In the lab, GeTe (R3m) shows a refractive index of 6 (polycrystal, 298 K, zero-frequency limit, electronic part only) and an electronic permittivity of 37 (crystalline, degenerate p-type).
Q: What does r2SCAN+rVV10 shifted to the HSE06 gap give for gamma-GeTe (Pnma)?
A: The n(0) is 6.87, the clamped-ion dielectric permittivity ε(∞) is 47.2, the refractive index n (λ = 589 nm) is 4.43, the birefringence in the long-wavelength limit is 0.506, the birefringence (λ = 589 nm) is 0.684 and the E_onset (direct absorption, α = 1/μm) is 0.67 eV.

Task: estimate the r2SCAN+rVV10 result for TlPuSe2 (P6_3/mmc).
Answer: modulus of the Pu atomic spin moment with SO coupling 4.64 μ_B

Q: What does r²SCAN give for Ti2VRh (P4/mmm)?
A: The plasma frequency is 3.10 eV, the rms band velocity at the Fermi level is 2.77 ×10⁵ m/s, the ρλ is 15.5 ×10⁻¹⁶ Ω m², the minimum plasma energy ħω_p is 2.96 eV, the max. plasma freq. is 3.17 eV and the figure of merit ρλ along the optimal transport axis is 15.0 ×10⁻¹⁶ Ω m².

Task: estimate the r2SCAN+rVV10 result for CuGa2Te3I (Cm).
Answer: average Bader charge of Cu 0.24 e, average Bader charge of Ga 0.72 e, average Bader charge of Te -0.43 e and average Bader charge of I -0.38 e

Task: estimate the r²SCAN result for LiHoS2 (R-3m).
Answer: average on-site harmonic force constant for lithium 16 N/m, average on-site harmonic force constant for holmium 152 N/m and average on-site harmonic force constant for sulfur 106 N/m

Q: What does SOGGA11-X give for InGa4P5 (I-4m2)?
A: The calculated VBM–CBM gap is 3.97 eV.

Q: What does HSE06 + spin-orbit coupling give for hole transport in AgPtAsS2 (Cmc2_1)?
A: The peak thermoelectric power factor per relaxation time at 600 K for a thermopower magnitude of 100 μV/K or more is 9.5 ×10¹⁰ W/(m K² s).

Task: estimate the HSE result for Sr5As3F (I4/mcm).
Answer: clamped-ion dielectric permittivity ε(∞) 7.24, refraction index 2.69, optical anisotropy Δn 0.091, reflectance in the transparent region below the gap 0.210 and αel 41.0 Å³ per formula unit